| Compound | Symmetry | Theory | Remark | Result |
|---|---|---|---|---|
| Zr4WGe3 | P-31m | DFT (r2SCAN) | - | cell volume (Z = 2) 299.8 Å³; volume per atom 18.74 Å³ |
| TlMnTiCl₆ | Cc | r2SCAN+U+rVV10 | - | volume of the conventional unit cell 994.3 Å³; number of atoms in the cell 36 |
| V₄Si₂C | Pbam | DFT (r2SCAN) | - | volume of the unit cell (Z = 2) 170.9 Å³ |
| RbYMo₂O₆ | P4/mmm | PET-OMat-S (machine-learned potential) | - | cell volume V 132.3 Å³; number of atoms in the cell 10; volume per atom 13.23 Å³ |
| Ga3V3N8 | P-6 | r2SCAN+rVV10 | - | unit cell volume 179.4 Å³; number of formula units Z 1 |
| Li₂SrSnSe₄ | I-42m | r2SCAN-L | - | unit cell volume (Z = 2) 410.9 Å³ |
| K₄Nb₂W₃O₁₆ | Fmm2 | DFT (r2SCAN) | - | unit cell volume (Z = 4) 1289 Å³; volume per atom 12.89 Å³ |
| Mg2AuGa3 | Pmm2 | DFT (r2SCAN) | - | unit cell volume 110.0 Å³; number of formula units Z 1 |
| HfPd | Pm-3m | MACE-MPA-0 (machine-learned potential) | - | unit cell volume 36.83 Å³; number of formula units Z 1 |
| KAuCl₂ | C2/m | DFT (r2SCAN) | - | unit cell volume 300.6 Å³; number of formula units Z 2 |
| HfSiP2 | Pm | DFT (r2SCAN) | - | volume of the conventional unit cell 66.15 Å³; number of atoms in the cell 4; volume per atom 16.54 Å³ |
| Sc₂TiZn | P4/mmm | DFT (r2SCAN) | - | unit cell volume (4 atoms) 78.58 Å³; volume per atom 19.65 Å³ |
| RhZrTe₄ | P2₁/m | r2SCAN+rVV10 | - | unit cell volume (12 atoms) 334.1 Å³ |
| ZrSnTe₄ | Cmc2₁ | r2SCAN+rVV10 | - | unit cell volume (24 atoms) 771.4 Å³ |
| CsZrBr3 | P63/mmc | DFT (PBEsol) | - | conventional cell volume 314.2 Å³; number of atoms in the cell 10 |
| Ga6AlP3Sb4 | R3m | PET-OMAD-S (machine-learned potential) | - | unit-cell volume (hexagonal axes, 42 atoms) 1042 Å³ |
| Na₂TcI₆ | R-3 | r2SCAN+rVV10 | - | cell volume (hexagonal axes, 27 atoms) 963.4 Å³ |
| Co₄PdNi₂ | Cm | PET-OMat-S (machine-learned potential) | - | cell volume 162.4 Å³; number of atoms in the cell 14 |
| Ti₄InGa | C2/m | SevenNet-0 (machine-learned potential) | doubtful: it relaxed to a cell whose proportions differ from the given one's by over 8% | unit cell volume 210.9 Å³; number of formula units Z 2 |
| SrFe₂PAs | I4mm | PET-OMAD-S (machine-learned potential) | - | cell volume V 165.6 Å³; number of atoms in the cell 10 |
| Cs2CaCl4 | I4/mmm | r2SCAN+D4 | - | cell volume V (Z = 2) 495.7 Å³ |
| Cr₃SnGe₂ | P6/mmm | DFT (PBEsol) | - | volume of the unit cell 93.39 Å³; number of formula units Z 1; volume per atom 15.56 Å³ |
| SrSi₄O₉ | P-6c2 | DFT (r2SCAN) | - | unit cell volume (28 atoms) 333.5 Å³ |
| BaPb₂ | P-3m1 | DFT (LDA) | - | unit cell volume (Z = 1) 105.3 Å³; volume per atom 35.11 Å³ |
| CoPtNi | P4/nmm | PET-OMat-S (machine-learned potential) | - | unit cell volume (6 atoms) 75.42 Å³ |
| cubic Laves phase ZrMo₂ | - | DFT (r2SCAN) | - | unit cell volume 438.5 Å³; number of formula units Z 8 |
| In2Sb4S8ClF | Cm | r2SCAN+D3(BJ) | - | unit cell volume 762.5 Å³; number of atoms in the cell 32; volume per atom 23.83 Å³ |
| HfS2 | P63/mmc | rev-vdW-DF2 | - | volume of the unit cell (6 atoms) 131.8 Å³ |
| ZrOSe | P-4m2 | DFT (PBEsol) | - | unit cell volume (6 atoms) 126.4 Å³ |
| Ti₂NbB₄ | Immm | DFT (r2SCAN) | - | unit cell volume 139.0 Å³; number of atoms in the cell 14 |
| Sr₈RhAu₂In | P2/m | DFT (r2SCAN) | - | unit cell volume 508.3 Å³; number of formula units Z 1 |
| Ag₂Ga₂Bi | I4/mmm | DFT (r2SCAN) | - | conventional cell volume (10 atoms) 206.4 Å³ |